amorphous Sn-Zn-Zr-O (cation ratio Sn:Zn:Zr = 56:38:6) was studied in r2SCAN+rVV10 (remark: a learned potential made the glass), where its Cahill–Pohl κ_min at room temperature equals 0.99 W m-1 K-1, its high-temperature k_min from the Cahill model equals 1.1 W m-1 K-1, its longitudinal acoustic velocity equals 5.39 km/s and its transverse sound velocity equals 2.75 km/s.

Within r2SCAN+rVV10, amorphous Si24.9Al15.3O34.1N25.7 (remark: a learned potential made the glass) is found to have a Cahill–Pohl κ_min at room temperature of 1.4 W m-1 K-1, a high-temperature k_min from the Cahill model of 2.0 W m-1 K-1, a longitudinal acoustic velocity of 8.50 km/s and a transverse sound velocity of 4.82 km/s.